Computed values

Formula  Symmetry  Case  Theory  Adsorption energy of intact H2O from a machine-learned potential, with geometries optimized by the same potential [eV]
Zr3GeO8  I-42m  (001) surface  PET-MAD  -1.21